Computed values

1. tetragonal HfTi2AlN [P4/mmm]: DFT-r2SCAN V/N 14.9 A^3/atom
2. monoclinic Li2Mn(SO4)2·2H2O [P21/c]: r2SCAN+U+rVV10 shifted to the HSE06 gap direct absorption onset at α = 1 μm⁻¹ 6.70 eV, computed absorption onset relative to the band gap 0.54 eV, direct absorption onset at α = 10 μm⁻¹ 8.90 eV, α_direct at λ = 589 nm 0.00 per μm, limiting efficiency of a 0.5-micrometre-thick solar cell based on the direct absorption spectrum 0.0 %
3. orthorhombic LaSc5Ru6 [Immm]: DFT-r2SCAN closest Sc–Ru contact distance 2.70 Å, closest La–Ru contact distance 2.81 Å
4. monoclinic NiTeSe [Cm]: r2SCAN+rVV10 DOS at E_F 0.42 per eV per atom
5. tetragonal Sc5Zr4 [I4/mmm]: DFT-r2SCAN modulus of elasticity in shear 28.9 GPa, modulus of elasticity 75.3 GPa, Poisson ratio 0.30, density 4.54 g/cm^3, B 64.0 GPa, universal anisotropy index A^U 1.1
6. CaZnP14 [Pnma]: DFT-r2SCAN E_coh 3.45 eV per atom, density 2.73 g/cm^3
7. tetragonal Pt7AuBi2Sb2 [I4/mmm]: DFT-r2SCAN closest Pt–Sb contact distance 2.60 Å, closest Pt–Bi contact distance 2.78 Å, closest Pt–Au contact distance 2.82 Å
8. Zr2Mn [P-3m1]: DFT-r2SCAN maximum local spin magnetic moment μ_spin within a sphere 3.79 μ_B
9. trigonal LiYCu2P2 [P-3m1], holes: r2SCAN + spin-orbit coupling (remark: The undoped crystal's own electrons and holes change the coefficient by 10 μV/K or more up to 10²⁰ per cm³ at 300 K, up to 10²¹ at 600 K and up to 10²¹ at 900 K, and the second set's often at heavier doping and lower temperature too. Those values, of which some even have their sign reversed, hang on the overlap, and on giving electrons and holes the same relaxation time. r2SCAN can close a real gap. HSE06 gives these bands no gap) S (600 K, doping 1e+18 cm⁻³) -13 uV/K, S (600 K, doping 1e+19 cm⁻³) -13 uV/K, S (600 K, doping 1e+20 cm⁻³) -10 uV/K, S (600 K, doping 1e+21 cm⁻³) 37 uV/K
10. monoclinic YSc12Zr5 [C2/m]: DFT-r2SCAN ρ × λ (worst axis) 86.7 ×10⁻¹⁶ Ω m², spin polarization of the current 1 %
11. Ca5Ti2N6 [P-1]: DFT-r2SCAN modulus of elasticity in shear 45.8 GPa, modulus of elasticity 118 GPa, Poisson ratio 0.29, density 3.24 g/cm^3, B 93.7 GPa, universal anisotropy index A^U 1.2
12. triclinic C16H22O2 [P-1]: r2SCAN+rVV10 2p orbital population per C atom (occupied states) 2.9, mean energy of the filled carbon 2p states measured from the valence band edge -4.32 eV, 1s orbital population per H atom (occupied states) 0.7, mean energy of the filled hydrogen 1s states measured from the valence band edge -5.09 eV, 2p orbital population per O atom (occupied states) 4.8, mean energy of the filled oxygen 2p states measured from the valence band edge -3.96 eV